First-principles data

compound & space group & system & method & remark & result \\
\hline
Ba$_5$Sb$_4$ & Cmce & H$_\text{i}$ & r2SCAN+rVV10 with HSE06 band edges & - & (+1/0) CTL above the VBM 0.35 eV; (+1/0) CTL below the CBM 0.37 eV; (0/−1) CTL above the VBM 0.61 eV; (0/−1) CTL below the CBM 0.12 eV \\
hexagonal GeSb4Te7 & P-3m1 & Sb vacancy, site 2d at 1/3 2/3 0.15 & r2SCAN+rVV10 with HSE06 band edges & - & (0/−1) CTL above the VBM 0.00 eV; (0/−1) CTL below the CBM 0.50 eV; (−1/−2) CTL above the VBM 0.00 eV; (−1/−2) CTL below the CBM 0.50 eV; (−2/−3) CTL above the VBM 0.01 eV; (−2/−3) CTL below the CBM 0.50 eV \\
RuGa2 & Fddd & Ga vacancy & HSE06 & - & (0/−1) CTL above the VBM 0.00 eV; (0/−1) CTL below the CBM 0.58 eV; (−1/−2) CTL above the VBM 0.00 eV; (−1/−2) CTL below the CBM 0.58 eV; (−2/−3) CTL above the VBM 0.00 eV; (−2/−3) CTL below the CBM 0.58 eV \\
Ba$_2$AsSe$_3$Br & Pnma & H$_\text{i}$ & HSE06 & further charges may be stable & (+1/−1) CTL above the VBM 1.37 eV; (+1/−1) CTL below the CBM 1.22 eV \\